Computed values

* orthorhombic LiCa2Ge3 (Pnnm): r2SCAN meta-GGA absorption cross section per unit volume of a small sphere in water from 400 to 700 nm 10 μm²/μm³, absorption cross section per unit volume of a small sphere in water from 700 to 1350 nm 7.2 μm²/μm³
* cubic Zn3BeSe4 (P-43m), Zn-site Li (LiZn): r2SCAN with HSE06 band edges (remark: further charges may be stable) transition level ε(0/1-) measured from the VBM 0.24 eV, transition level ε(0/1-) measured down from the CBM 2.75 eV
* BaLaIr (P-3m1): r2SCAN+rVV10 electric field gradient Vzz at Ba 2.79 ×10²¹ V/m², EFG asymmetry (Ba) 0.00, modulus of the barium nuclear quadrupole coupling e²Qq/h 15.9 MHz, highest ν_NQR(Ba) 7.95 MHz, EFG asymmetry (La) 0.00
* triclinic IrCu7Zn4 (P-1): r2SCAN meta-GGA average QTAIM charge of Ir -0.86 e, average QTAIM charge of Cu -0.02 e, average QTAIM charge of Zn 0.26 e
* CoAu2F8 (P21/c): r2SCAN+U computed smallest direct band-gap energy Eg,dir 1.93 eV, computed band gap with SOC 1.99 eV
* tetragonal Mo2RuNi (I4/mmm): SCAN D(E) averaged from about 0.2 eV below to about 0.2 eV above EF 0.493 states/eV per atom, average electron speed at the Fermi level 6.615 10⁵ m/s
* cubic Ag3Sn2Ge3P6 (I-43m), 600 K: r2SCAN meta-GGA phonon frequency at which cumulative κ_lat reaches 50% of the total 34 1/cm, phonon frequency at which cumulative κ_lat reaches 90% of the total 285 1/cm
* CsNbO3 (P21/c): r2SCAN meta-GGA bulk-to-shear modulus ratio 2.51, longitudinal wave velocity 3.74 km/s, transverse elastic wave velocity vt 1.91 km/s, average acoustic velocity 2.13 km/s, TD 238 K, κ_min 0.59 W/m·K
* Sc12Cu5Bi (Immm): r2SCAN meta-GGA net magnetization 0.1 Bohr magnetons per atom
* cubic SiP2O7 (Pa-3): r2SCAN+D4 computed smallest direct band-gap energy Eg,dir 6.73 eV
* cubic HoRuGa3 (Pm-3m): r2SCAN meta-GGA imaginary part of the interband dielectric function at 0.5 eV 43, imaginary part of the interband dielectric function at 0.75 eV 24, imaginary part of the interband dielectric function at 1 eV 17, imaginary part of the interband dielectric function at 1.25 eV 18, imaginary part of the interband dielectric function at 1.5 eV 23, imaginary part of the interband dielectric function at 2 eV 23
* orthorhombic Zr6Co2Ag (Immm): r2SCAN meta-GGA mean Bader basin volume V_Bader of Zr 18.4 Å3, mean Bader basin volume V_Bader of Co 20.3 Å3, mean Bader basin volume V_Bader of Ag 26.7 Å3
* Fe3O2(BO3) (Pbam): r2SCAN+U electron effective mass along c 20 m_0
* tetragonal TiNbMoAl5 (P4/mmm): r2SCAN meta-GGA formation energy -0.3 eV atom⁻¹
* rhombohedral Sc2SbS (R-3m), S-site Te (TeS), substitution level 1/7: r2SCAN meta-GGA unit cell dimension a 3.931 Å, c-axis lattice parameter 19.62 Å, mean distance between the dopant and its 6 nearest neighbours 2.910 Å, relative variation of the volume per atom 2.792 %
* tetragonal AgSb3 (P4/mmm): DFT (PBEsol) ρλ perpendicular to the c-axis 7.556 10⁻¹⁶ Ω m², ρ0λ along c 14.32 10⁻¹⁶ Ω m²
* orthorhombic Mn2Co(111) surface (Cmcm): r2SCAN meta-GGA WF 4.3 eV
* SrMnRhO6 (P312): r2SCAN shifted to the HSE06 gap refractive index for 589 nm light polarised normal to the c axis 4.16, refractive index at 589 nm for light polarized along c 3.41
* monoclinic TiSn9O20 (C2/m), Ti-site Nb (NbTi): r2SCAN with HSE06 band edges (remark: further charges may be stable; Its formation energy is below zero at every Fermi level, so either the crystal takes up this defect in bulk, or a competing phase that would limit it isn't listed) luminescence band width at room temperature for capture of a hole by the defect with charge 0 0.60 eV
* cubic Y12Cu6Bi (Im-3): r2SCAN meta-GGA density of states at the Fermi energy 0.86 per eV per atom
* monoclinic AgZn3Pd(PO4)3 (C2/c): r2SCAN+rVV10 shear modulus μ 46 GPa, E 125 GPa
* monoclinic Ba2Ni2Ga3 (C2/m): r2SCAN meta-GGA Ba 5d projected DOS at the Fermi level (states/eV per Ba atom) 0.56, Ni 3d projected DOS at the Fermi level (states/eV per Ni atom) 0.59, Ga 4s projected DOS at the Fermi level (states/eV per Ga atom) 0.031, Ga 4p projected DOS at the Fermi level (states/eV per Ga atom) 0.45
* CaIrO3-type NaNiF3: r2SCAN meta-GGA computed bandgap energy 3.4 eV
* CuMgVO4 (Cmcm), F on O's site, site 8g at 0.25 0.02 0.25: r2SCAN with HSE06 band edges (remark: further charges may be stable) number of unpaired electrons (q = +1) 0.00, number of unpaired electrons (q = 0) 1